CsAmSe2 (R-3m) / r2SCAN+rVV10 / worst-axis ρ_0λ 322 ×10⁻¹⁶ Ω m² / degree of spin polarization of the current 100 %
PdPt15Zn4 (P4/mmm) / r²SCAN / worst-axis ρ_0λ 11.9 ×10⁻¹⁶ Ω m²
intermetallic Sc₃NiIr₂ (Cmmm) / r²SCAN / worst-axis ρ_0λ 23.5 ×10⁻¹⁶ Ω m²
Y3AsTe2 (Immm) / r2SCAN+rVV10 / worst-axis ρ_0λ 37.2 ×10⁻¹⁶ Ω m²
intermetallic PdAg₂Zn₃ (Cmmm) / r²SCAN / worst-axis ρ_0λ 8.52 ×10⁻¹⁶ Ω m²
intermetallic BaPd₃ (R3̄m) / r²SCAN / worst-axis ρ_0λ 39.5 ×10⁻¹⁶ Ω m² / degree of spin polarization of the current -10 %
Ca₂BiPtO₆ (calcium bismuth platinum oxide) (P2₁/c) / r²SCAN / worst-axis ρ_0λ 492 ×10⁻¹⁶ Ω m² / degree of spin polarization of the current -7 %
intermetallic VCoAl₅ (P4/mmm) / r²SCAN / worst-axis ρ_0λ 25.2 ×10⁻¹⁶ Ω m²
RbV₅Se₈ (rubidium vanadium selenide) (C2/m) / r²SCAN / worst-axis ρ_0λ 348 ×10⁻¹⁶ Ω m² / degree of spin polarization of the current 100 %
intermetallic Ti₂Pd₃Cu (P4mm) / r²SCAN / worst-axis ρ_0λ 38.0 ×10⁻¹⁶ Ω m²
Pd₇ZnAs₂ (palladium zinc arsenide) (I4/mmm) / r²SCAN / worst-axis ρ_0λ 18.0 ×10⁻¹⁶ Ω m²
intermetallic Cu₁₁In₉ (P2/m) / r²SCAN / worst-axis ρ_0λ 18.6 ×10⁻¹⁶ Ω m²
Sc3Ni2CuAl3 (P-62m) / r²SCAN / worst-axis ρ_0λ 19.6 ×10⁻¹⁶ Ω m²
LaMgNiAl (Amm2) / r²SCAN / worst-axis ρ_0λ 25.3 ×10⁻¹⁶ Ω m²
YbB₂O₄ (Pbcn) / r²SCAN / worst-axis ρ_0λ 555 ×10⁻¹⁶ Ω m²
Zr2AuAl (Pmmm) / r²SCAN / worst-axis ρ_0λ 21.4 ×10⁻¹⁶ Ω m²